Calculated properties

Formula, Symmetry, Functional, States at the Fermi level [per eV per atom]
Sc3Bi2Sb, Immm, r2SCAN+rVV10, 0.16
Ba2CuZn3Ge4, P-4m2, r2SCAN meta-GGA, 0.30
Ba2PdZn3Ge4, P-4m2, r2SCAN meta-GGA, 0.37
SrAu5Zn2, Immm, r2SCAN meta-GGA, 0.33
CsV3F9, P6/mmm, r2SCAN+U, 0.28
ScTiCo2Sb2, Pmn2_1, r2SCAN meta-GGA, 0.99
Ga6Al7, C2/m, r2SCAN meta-GGA, 0.39
TaAgAu2, R3m, r2SCAN meta-GGA, 0.42
Sc2Mg3Ga3, Pm, r2SCAN meta-GGA, 0.42
YMgCu, C2/m, r2SCAN meta-GGA, 0.71
Sc9Mg5Ni4, P4/mmm, r2SCAN meta-GGA, 0.76
Nb14MoIn, P4/mmm, r2SCAN meta-GGA, 1.14
NaCrAsO, Pmma, r2SCAN meta-GGA, 0.32
Y3Mg3IrZn2, P-62m, r2SCAN meta-GGA, 1.02
La3Te2S2, C2/m, r2SCAN+rVV10, 0.43
TaMn2Pt3, P4/mmm, r2SCAN meta-GGA, 0.23
Mn23B2C4, Imm2, r2SCAN meta-GGA, 0.60
Ni4ZnB, Immm, r2SCAN meta-GGA, 0.50
Pr4Ni7In8, Cmmm, r2SCAN meta-GGA, 0.51
TaIrB3, Cmcm, r2SCAN meta-GGA, 0.24
Ba2AuGa3, Fmmm, r2SCAN meta-GGA, 0.57
BaZrZn4, P6/mmm, r2SCAN meta-GGA, 0.56
Ca2Rh3PdSb4, P-4m2, r2SCAN meta-GGA, 0.51
V3WAl, P-1, r2SCAN meta-GGA, 0.82
ZrNb5C4, C2/m, r2SCAN meta-GGA, 0.40
Cu2ZnGeTe4, I-42m, r2SCAN+rVV10, 0.036
La2PdAl10, I4/mmm, r2SCAN meta-GGA, 0.25
Y2Ni3AgGe4, P-4m2, r2SCAN meta-GGA, 0.41
La2Pd3Al4Sn, P-4m2, r2SCAN meta-GGA, 0.59
BaTeSe2, C222, r2SCAN+rVV10, 0.18
Sr2IrPt3Ga4, P-4m2, r2SCAN meta-GGA, 0.37
CuMgCr4Se8, F-43m, r2SCAN meta-GGA, 0.38